First-principles data

P63/m Si3N4(10-10)/P42/ncm AuI(001) by r2SCAN+rVV10 → interfacial work of separation 0.318 J/m², d_min (film–substrate) 2.90 Å, interfacial dipole 1.74 eV